Compound & Space group & Functional & Result \\
\hline
Rb3B3O7 & P-1, #2 & HSE06 & conventional cell volume 441.2 Å³; number of atoms in the cell 26; volume per atom 16.97 Å³ \\
LaNi & Cmcm, #63 & r2SCAN & conventional cell volume 181.9 Å³; number of atoms in the cell 8; volume per atom 22.74 Å³ \\
TaPd2 & Immm, #71 & optB88-vdW & conventional cell volume (Z = 2) 95.20 Å³ \\
Rb5ZnGeBr3 & Pmma, #51 & r2SCAN & conventional cell volume 830.0 Å³; number of atoms in the cell 20 \\
cubic BaSnO3 & Pm-3m & HSE06 & conventional cell volume (5 atoms) 70.15 Å³ \\
Bi3SbSeTe5 & Pm, #6 & HSE06+D3 & conventional cell volume 330.3 Å³; number of formula units Z 1 \\
RuSF & P3m1, #156 & LDA & conventional cell volume (3 atoms) 42.81 Å³ \\
Nb4SnAuC2 & C2/m, #12 & PBEsol & conventional cell volume 483.0 Å³; number of atoms in the cell 32 \\
ScIn3C3 & P63/mmc, #194 & PET-OMat-S (machine-learned potential) & conventional cell volume (14 atoms) 220.6 Å³ \\
W2CSi & Pmm2, #25 & LDA & conventional cell volume (4 atoms) 51.09 Å³ \\
Ca3GeO5 & P-43m, #215 & rSCAN & conventional cell volume (9 atoms) 129.7 Å³ \\
Co3NiAlSi3 & R3, #146 & r2SCAN & conventional cell volume (hexagonal axes) 261.4 Å³; number of atoms in the cell 24; volume per atom 10.89 Å³ \\
KLuHgTe3 & R3m & r2SCAN & conventional cell volume (hexagonal axes, Z = 3) 631.3 Å³ \\
KAu & Fm-3m, #225 & HSE06 & conventional cell volume (8 atoms) 321.3 Å³ \\
Lu2Zn2O5 & Pc, #7 & r2SCAN & conventional cell volume 935.3 Å³; number of formula units Z 8 \\
Zr2Se3S & P21, #4 & PET-MAD-S 1.6 (machine-learned potential) & conventional cell volume 277.8 Å³; number of formula units Z 2; volume per atom 23.15 Å³ \\